First-principles data

In2SnSe5 (P1) by r2SCAN and r2SCAN+rVV10 -> static dielectric constant ε_0 10.9
Sc2Cr2O7 (C2/m) by r2SCAN+U -> formation energy per atom -2.86 eV per atom
TaCoB3 (Cmcm) by DFT (r2SCAN) -> bulk modulus B_0 314 GPa
dihafnium silicide (I4/mcm), dilute solid solution of gallium by DFT (r2SCAN) (remark: it replaces Si; with a chemical potential of -2.37 eV for the replaced atom) -> enthalpy of dissolution of the solute from its elemental form -1.44 eV
NaLiCrCl6 (P312) by r2SCAN+U -> orbital-resolved DOS at E_F for Cr 3d (eV⁻¹ per Cr atom) 0.96, orbital-resolved DOS at E_F for Cl 3p (eV⁻¹ per Cl atom) 0.73
Ag2In2Te3Se (C2) by hybrid DFT (HSE06) -> mean atomic volume 32.7 Å³/atom
CsGaS2-mC16 (C2/c) by hybrid DFT (HSE06) -> theoretical minimum direct energy gap 4.43 eV, theoretical band gap including spin-orbit coupling 4.42 eV
Mg2UO2(PO4)2 (C2/m) by hybrid DFT (HSE06) -> theoretical minimum direct energy gap 3.88 eV, theoretical band gap including spin-orbit coupling 3.68 eV, theoretical min. direct gap (incl. SOC) 3.69 eV
Rb2AgBr7 (I4/mmm) by hybrid DFT (HSE06) -> theoretical bandgap energy 1.29 eV
Mg6S5Se (C222) by DFT (PBEsol) -> conduction-band effective mass 0.24 m_e
BiB4O6(OH)3 (P-1), holes by r2SCAN + SOC -> S at carrier concentration 1e+18 cm⁻³ and T = 600 K 738 uV/K, S at carrier concentration 1e+19 cm⁻³ and T = 600 K 540 uV/K, S at carrier concentration 1e+20 cm⁻³ and T = 600 K 341 uV/K, S at carrier concentration 1e+21 cm⁻³ and T = 600 K 145 uV/K
a-Ca2Y2O5 on 4H-SiC by r2SCAN with hybrid band edges (remark: a learned potential made the glass; this method failed a lab check: barrier for electrons) -> CBO (Ca2Y2O5 − 4H-SiC) -0.136 eV
Tb2CoGe2 (C2/m) by DFT (r2SCAN) -> μ_net without 4f moments 0.00 μB per formula unit
Heusler Fe2TiSn (Fm-3m), (111) surface, ending in Fe over Sn by DFT (r2SCAN) -> electron work function 3.68 eV
Zn4In2As3I5 (Pmm2) by DFT (r2SCAN) -> mean atomic volume 31.6 Å³/atom
monoclinic lithium metavanadate (C2/c) by DFT (r2SCAN) (remark: has imaginary modes; without LO-TO splitting) -> highest optical phonon frequency at Γ 1007 cm-1